Formula  Space group  System  Functional  Remark  Result
CsTh2As2P  P-3m1, No. 164  temperature: 300  Boltzmann equation in r²SCAN+rVV10  -  r2SCAN BTE lattice thermal conductivity at 300 K, averaged over x, y and z 2.92 W m⁻¹ K⁻¹; lowest directional κ_L at 300 K (r2SCAN, phonon BTE) 1.77 W m⁻¹ K⁻¹; ratio of largest to smallest principal lattice thermal conductivity at 300 K from the phonon Boltzmann equation at the r²SCAN level 1.98; average relative linewidth ⟨Γ/ω⟩ at 300 K from the r2SCAN phonon Boltzmann equation 1.30 %; wave-like tunneling fraction of the lattice thermal conductivity at 300 K from the Boltzmann transport equation with r2SCAN 2.00 %
zinc-blende beryllium polonide  -  temperature: 300  Boltzmann equation in r²SCAN+rVV10  -  r2SCAN BTE lattice thermal conductivity at 300 K, averaged over x, y and z 53.58 W m⁻¹ K⁻¹; lowest directional κ_L at 300 K (r2SCAN, phonon BTE) 53.58 W m⁻¹ K⁻¹; ratio of largest to smallest principal lattice thermal conductivity at 300 K from the phonon Boltzmann equation at the r²SCAN level 1.00; r2SCAN+vdW average phonon linewidth-to-frequency ratio at 300 K 0.5 %; wave-like tunneling fraction of the lattice thermal conductivity at 300 K from the Boltzmann transport equation with r2SCAN 0.25 %
CuCdMnPtO6  Pmmm, No. 47  temperature: 300  Boltzmann equation in r²SCAN+rVV10  without scattering by electrons or spins  r2SCAN BTE lattice thermal conductivity at 300 K, averaged over x, y and z 14.97 W m⁻¹ K⁻¹; smallest principal value of the lattice thermal conductivity tensor at 300 K from r²SCAN with van der Waals interactions 10.19 W m⁻¹ K⁻¹; lattice thermal conductivity anisotropy κ_max/κ_min at 300 K (dispersion-corrected r2SCAN) 2.1
Ba5Bi3O  Fmmm, No. 69  temperature: 300  Boltzmann equation in r²SCAN  -  r2SCAN BTE lattice thermal conductivity at 300 K, averaged over x, y and z 0.50 W m⁻¹ K⁻¹; r2SCAN phonon thermal conductivity κ_ph in the direction of poorest heat conduction at 300 K 0.44 W m⁻¹ K⁻¹; lattice thermal conductivity anisotropy κ_max/κ_min at 300 K (r2SCAN) 1.28; mode-averaged phonon linewidth normalized by frequency at 300 K with the r2SCAN meta-GGA 3.6 %; wave-like tunneling fraction of the lattice thermal conductivity at 300 K from the Boltzmann transport equation with r2SCAN 22.59 %
stannite Cu2CdSiTe4  I-42m  temperature: 300  Boltzmann equation in r²SCAN  -  r2SCAN BTE lattice thermal conductivity at 300 K, averaged over x, y and z 4.87 W m⁻¹ K⁻¹; lowest directional κ_L at 300 K (r2SCAN, phonon BTE) 4.23 W m⁻¹ K⁻¹; ratio of largest to smallest principal lattice thermal conductivity at 300 K from the phonon Boltzmann equation at the r²SCAN level 1.23; average relative linewidth ⟨Γ/ω⟩ at 300 K from the r2SCAN phonon Boltzmann equation 1.50 %; wave-like tunneling fraction of the lattice thermal conductivity at 300 K from the Boltzmann transport equation with r2SCAN 1.91 %
YCoC  P42/mmc, No. 131  temperature: 300  Boltzmann equation in r²SCAN  without scattering by electrons or spins; metallic, and in good metals electrons carry most of the heat; the lattice part leaves out scattering by electrons, so may be too high  r2SCAN BTE lattice thermal conductivity at 300 K, averaged over x, y and z 36.13 W m⁻¹ K⁻¹; lowest directional κ_L at 300 K (r2SCAN, phonon BTE) 16.01 W m⁻¹ K⁻¹; ratio of largest to smallest principal lattice thermal conductivity at 300 K from the phonon Boltzmann equation at the r²SCAN level 2.88
Zn2SiTe4  Pnma, No. 62  temperature: 300, grain: 20  Boltzmann equation in r²SCAN  -  r2SCAN BTE lattice thermal conductivity at 300 K, averaged over x, y and z 1.68 W m⁻¹ K⁻¹; lowest directional κ_L at 300 K (r2SCAN, phonon BTE) 1.41 W m⁻¹ K⁻¹; ratio of largest to smallest principal lattice thermal conductivity at 300 K from the phonon Boltzmann equation at the r²SCAN level 1.34; average relative linewidth ⟨Γ/ω⟩ at 300 K from the r2SCAN phonon Boltzmann equation 1.60 %; wave-like tunneling fraction of the lattice thermal conductivity at 300 K from the Boltzmann transport equation with r2SCAN 6.55 %; average lattice thermal conductivity at 300 K for a grain size of 20 nm (r2SCAN) 0.672 W m⁻¹ K⁻¹
GeSiTe3  P-3, No. 147  temperature: 300  Boltzmann equation in r²SCAN+rVV10  -  r2SCAN BTE lattice thermal conductivity at 300 K, averaged over x, y and z 0.96 W m⁻¹ K⁻¹; lowest directional κ_L at 300 K (r2SCAN, phonon BTE) 0.69 W m⁻¹ K⁻¹; ratio of largest to smallest principal lattice thermal conductivity at 300 K from the phonon Boltzmann equation at the r²SCAN level 1.57; average relative linewidth ⟨Γ/ω⟩ at 300 K from the r2SCAN phonon Boltzmann equation 1.97 %; wave-like tunneling fraction of the lattice thermal conductivity at 300 K from the Boltzmann transport equation with r2SCAN 7.06 %
molybdenum trioxide-II  P21/m, No. 11  temperature: 300  Boltzmann equation in r²SCAN+D4  -  r2SCAN BTE lattice thermal conductivity at 300 K, averaged over x, y and z 8.12 W m⁻¹ K⁻¹; smallest principal value of the lattice thermal conductivity tensor at 300 K from r²SCAN with van der Waals interactions 2.48 W m⁻¹ K⁻¹; ratio of largest to smallest principal lattice thermal conductivity at 300 K from the phonon Boltzmann equation at the r²SCAN level 5.02; r2SCAN+vdW average phonon linewidth-to-frequency ratio at 300 K 2.1 %; wave-like tunneling fraction of the lattice thermal conductivity at 300 K from the Boltzmann transport equation with r2SCAN 3.05 %
Na2LaAg(BO3)2  P21/c, No. 14  temperature: 300  Boltzmann equation in r²SCAN  -  r2SCAN BTE lattice thermal conductivity at 300 K, averaged over x, y and z 1.02 W m⁻¹ K⁻¹; lowest directional κ_L at 300 K (r2SCAN, phonon BTE) 0.86 W m⁻¹ K⁻¹; ratio of largest to smallest principal lattice thermal conductivity at 300 K from the phonon Boltzmann equation at the r²SCAN level 1.29; mode-averaged phonon linewidth normalized by frequency at 300 K with the r2SCAN meta-GGA 5.0 %; wave-like tunneling fraction of the lattice thermal conductivity at 300 K calculated with r2SCAN 42 %
zincospiroffite (Zn2Te3O8)  -  temperature: 300  Boltzmann equation in r²SCAN  -  r2SCAN BTE lattice thermal conductivity at 300 K, averaged over x, y and z 1.87 W m⁻¹ K⁻¹; lowest directional κ_L at 300 K (r2SCAN, phonon BTE) 1.57 W m⁻¹ K⁻¹; ratio of largest to smallest principal lattice thermal conductivity at 300 K from the phonon Boltzmann equation at the r²SCAN level 1.53; average relative linewidth ⟨Γ/ω⟩ at 300 K from the r2SCAN phonon Boltzmann equation 3.54 %; wave-like tunneling fraction of the lattice thermal conductivity at 300 K from the Boltzmann transport equation with r2SCAN 23.02 %
Lu2CrTh3O12  P-42m, No. 111  temperature: 300  Boltzmann equation in r²SCAN  -  r2SCAN BTE lattice thermal conductivity at 300 K, averaged over x, y and z 5.44 W m⁻¹ K⁻¹; r2SCAN phonon thermal conductivity κ_ph in the direction of poorest heat conduction at 300 K 2.64 W m⁻¹ K⁻¹; lattice thermal conductivity anisotropy κ_max/κ_min at 300 K (r2SCAN) 2.6; mode-averaged phonon linewidth normalized by frequency at 300 K with the r2SCAN meta-GGA 2.6 %; wave-like tunneling fraction of the lattice thermal conductivity at 300 K from the Boltzmann transport equation with r2SCAN 10.91 %
BiAlTeO6  P-31c  temperature: 300  Boltzmann equation in r²SCAN  -  r2SCAN BTE lattice thermal conductivity at 300 K, averaged over x, y and z 6.53 W m⁻¹ K⁻¹; r2SCAN phonon thermal conductivity κ_ph in the direction of poorest heat conduction at 300 K 5.10 W m⁻¹ K⁻¹; ratio of largest to smallest principal lattice thermal conductivity at 300 K from the phonon Boltzmann equation at the r²SCAN level 1.42; average relative linewidth ⟨Γ/ω⟩ at 300 K from the r2SCAN phonon Boltzmann equation 1.17 %; wave-like tunneling fraction of the lattice thermal conductivity at 300 K from the Boltzmann transport equation with r2SCAN 5.80 %